First-principles data

1. cubic copper thiophosphate (P-43m, no. 215): WC+SOC (remark: doubtful: the average over energy may be far from the value at the Fermi level itself, and can even change the other way) density of states within about 0.2 eV of the Fermi energy 0.162 states/eV per atom
2. YTaGa (P4/nmm): LDA density of states within about 0.2 eV of the Fermi energy 0.808 states/eV per atom
3. tetragonal Ga2ScLa (P4/mmm, no. 123), uniaxial [001] strain of -1%: r2SCAN density of states within about 0.2 eV of the Fermi energy 0.564 states/eV per atom, average band velocity magnitude at E_F 4.100 10⁵ m/s, total energy per atom referenced to zero strain 0.744 meV per atom, uniaxial stress (tension positive) -0.906 GPa
4. tetragonal Ga4AgNi (P4/mmm, no. 123), uniaxial [001] strain of -2%: PBEsol density of states within about 0.2 eV of the Fermi energy 0.337 states/eV per atom, uniaxial stress (tension positive) -0.956 GPa
5. MoNiSn (P63/mmc): r2SCAN-L density of states within about 0.2 eV of the Fermi energy 1.219 states/eV per atom
6. TaTi3C2 (Pm), on the lattice of HfTi3C2: r2SCAN density of states within about 0.2 eV of the Fermi energy 0.732 states/eV per atom, polarization-averaged intraband plasma energy 3.898 eV, ⟨ρλ⟩ (orientational average) 10.98 10⁻¹⁶ Ω m²
7. MgScHf (P4/nmm), (100) surface, 9.5 Å film: PBEsol density of states within about 0.2 eV of the Fermi energy 1.225 states/eV per atom
8. tetragonal LiZn9 (P4/mmm, no. 123): SOGGA density of states within about 0.2 eV of the Fermi energy 0.297 states/eV per atom
9. orthorhombic Ni3RuLa4 (Pmm2, no. 25): HSEsol (remark: doubtful: it relaxed to a cell whose proportions differ from the given one's by over 8%) density of states within about 0.2 eV of the Fermi energy 0.565 states/eV per atom
10. trigonal V3Ta2C2N3 (P3m1, no. 156): HSE06 density of states within about 0.2 eV of the Fermi energy 0.388 states/eV per atom
11. rhombohedral tin monophosphide (R3m, no. 160): v2-sregTM density of states within about 0.2 eV of the Fermi energy 0.045 states/eV per atom
12. trigonal AgMgNaF6 (P312, no. 149), using the NaMgCuF6 cell parameters: r2SCAN (remark: doubtful: a missing or small moment may come from starting with too little spin, or none) density of states within about 0.2 eV of the Fermi energy 1.125 states/eV per atom